monoclinic Ba2La2O5 (P2_1/c, no. 14) by HSE => unit cell volume (Z = 2) 326.2 Å³
rhombohedral MgBe3SiC3 (R3m, no. 160) by r²SCAN => unit-cell volume (hexagonal axes) 209.8 Å³, number of formula units Z 3, volume per atom 8.740 Å³
orthorhombic InAlN2 (Pna2_1, no. 33) by r²SCAN+rVV10 => unit cell volume (16 atoms) 202.4 Å³
triclinic K2U3O8(TeO3)2 (P-1, no. 2) by r²SCAN => unit-cell volume 358.7 Å³, number of atoms in the cell 21